Simulation summary

Compound	Symmetry	Functional	Result
Mn3Ti3O8 (manganese titanium oxide)	P21/c	r2SCAN+U	net magnetization 0.00 μ_B/atom
Ti2VC3 (titanium vanadium carbide)	I4/mmm	PET-MAD-S 1.6 (machine-learned potential)	modulus of rigidity (Hill average) 171.6 GPa; VRH-averaged elastic modulus E 415.3 GPa; c11 456.7 GPa; c12 156.3 GPa; c13 99.11 GPa; c33 528.0 GPa